Calculated properties

At the r2SCAN+rVV10 level, orthorhombic K2SiO3 in No. 63 shows a volume of the conventional unit cell (24 atoms) of 389.5 Å³. According to optB88-vdW, tetragonal Ca4Zn intermetallic in No. 87 has a unit cell volume (Z = 2) of 345.3 Å³. At the rVV10 level, 1T-TiS2 shows a cell volume of 58.60 Å³, a number of formula units Z of 1 and a volume per atom of 19.53 Å³. At the BLYP level, ErPdBi in F-43m shows a unit cell volume (12 atoms) of 316.1 Å³. According to SCAN+rVV10, PN2Br5 in P1 has a volume of the unit cell of 242.4 Å³ and a number of atoms in the cell of 8. At the HSE06 level, BaAg2SiSe2Te2 in C2 shows a unit cell volume of 474.2 Å³ and a number of atoms in the cell of 16. According to BEEF-vdW, tetragonal zinc lutetium aluminum selenide (ZnLuAlSe4) in No. 82 has a cell volume V (14 atoms) of 401.6 Å³. According to PBE+D3(BJ), orthorhombic ZrPb2GeO6 in No. 25 has a volume of the conventional unit cell of 137.6 Å³ and a number of formula units Z of 1. According to LDA, LaPd in P21/m has a unit cell volume of 95.12 Å³ and a number of formula units Z of 2. At the r2SCAN level, hexagonal TaFe2 intermetallic in No. 194 shows a conventional cell volume (Z = 4) of 162.0 Å³. According to r2SCAN, hexagonal nickel indium antimonide (Ni2InSb) in No. 187 has a unit cell volume of 68.28 Å³ and a number of formula units Z of 1. At the PBE level, FeCoP in F-43m shows a unit cell volume of 153.4 Å³ and a number of formula units Z of 4. At the rigid-ion Morse (force field) level, SnGe2SiO8 in Pmmn shows a unit cell volume of 234.3 Å³ and a number of formula units Z of 2. According to SevenNet-l3i5 (machine-learned potential), tetragonal barium zirconium tin oxide (Ba2ZrSnO6) in No. 123 has a unit cell volume of 150.4 Å³ and a number of atoms in the cell of 10. According to Tersoff (force field), alpha-quartz SiO2 has a unit-cell volume (Z = 3) of 123.6 Å³ and a volume per atom of 13.74 Å³. At the r2SCAN level, tetragonal RhNi3 intermetallic in No. 139 shows a unit cell volume of 92.08 Å³ and a number of formula units Z of 2.